## lanthanum manganese oxide (C2/c, monoclinic)
r²SCAN+U results
lanthanum electric field gradient (V_zz): -10.4 ×10²¹ V/m²
asymmetry parameter η of the La EFG tensor: 0.69
La quadrupolar coupling constant C_Q (absolute value): 51.6 MHz
La NQR frequency ν_NQR (highest line): 10.5 MHz
manganese electric field gradient (V_zz): 0.81 ×10²¹ V/m²
asymmetry parameter η of the Mn EFG tensor: 0.98